## monoclinic NbCl4 (C2/m)
r²SCAN+rVV10 results
principal component of the electric field gradient at the niobium site: -2.98 ×10²¹ V/m²
Nb-site field-gradient asymmetry parameter: 0.65
magnitude of CQ(Nb): 23.1 MHz
maximum niobium nuclear quadrupole resonance (NQR) frequency: 3.71 MHz

## tetragonal Y2Rh5Al2Sn (P4/mbm)
r²SCAN results
principal component of the electric field gradient at the tin site: 7.35 ×10²¹ V/m²
Sn-site field-gradient asymmetry parameter: 0.00

## tetragonal Ca3ScPd4 (P4/mmm)
r²SCAN results
principal component of the electric field gradient at the scandium site: 1.17 ×10²¹ V/m²
Sc-site field-gradient asymmetry parameter: 0.00
magnitude of CQ(Sc): 6.24 MHz
maximum scandium nuclear quadrupole resonance (NQR) frequency: 1.34 MHz

## monoclinic CsWOBr4 (C2)
r²SCAN+U+rVV10 results
principal component of the electric field gradient at the oxygen site: -0.40 ×10²¹ V/m²
O-site field-gradient asymmetry parameter: 0.13
magnitude of CQ(O): 0.251 MHz
maximum oxygen nuclear quadrupole resonance (NQR) frequency: 0.075 MHz

## monoclinic RbBaNbSe4 (P2_1/m)
r²SCAN+rVV10 results
principal component of the electric field gradient at the rubidium site: 0.96 ×10²¹ V/m²
Rb-site field-gradient asymmetry parameter: 0.40
magnitude of CQ(Rb): 3.11 MHz
maximum rubidium nuclear quadrupole resonance (NQR) frequency: 1.59 MHz
principal component of the electric field gradient at the barium site: -5.54 ×10²¹ V/m²
Ba-site field-gradient asymmetry parameter: 0.90

## Sc2MgCSb (P4/mmm)
r²SCAN results
principal component of the electric field gradient at the scandium site: -12.1 ×10²¹ V/m²
Sc-site field-gradient asymmetry parameter: 0.17
magnitude of CQ(Sc): 64.2 MHz
maximum scandium nuclear quadrupole resonance (NQR) frequency: 13.7 MHz
principal component of the electric field gradient at the magnesium site: -4.75 ×10²¹ V/m²
Mg-site field-gradient asymmetry parameter: 0.00

## orthorhombic HfTi4In (Cmmm)
r²SCAN results
principal component of the electric field gradient at the hafnium site: -12.3 ×10²¹ V/m²
Hf-site field-gradient asymmetry parameter: 0.17
magnitude of CQ(Hf): 1000 MHz
maximum hafnium nuclear quadrupole resonance (NQR) frequency: 214 MHz
principal component of the electric field gradient at the indium site: 6.83 ×10²¹ V/m²
In-site field-gradient asymmetry parameter: 0.02

## tetragonal Fe2PtGe (P4/mmm)
r²SCAN results
principal component of the electric field gradient at the iron site: -5.24 ×10²¹ V/m²
Fe-site field-gradient asymmetry parameter: 0.70
principal component of the electric field gradient at the germanium site: 0.05 ×10²¹ V/m²
Ge-site field-gradient asymmetry parameter: 0.00